Calculated properties

Mg11Zn(NO3)2(OH)14F8 (P1) by r2SCAN+rVV10 -> calculated energy band gap 3.41 eV